First-principles data

Task: estimate the r²SCAN+rVV10 result for Hf2BCl2 (R-3m, no. 166).
Answer: real part of the dielectric function at 633 nm 3.0 and absorptive part ε2 of the complex permittivity for 633 nm light 4.7

Task: estimate the r²SCAN+U result for mangangordonite (MnAl2(PO4)2(OH)2·8H2O).
Answer: distance to the convex hull 1 meV/atom and density ρ 2.35 g/cm^3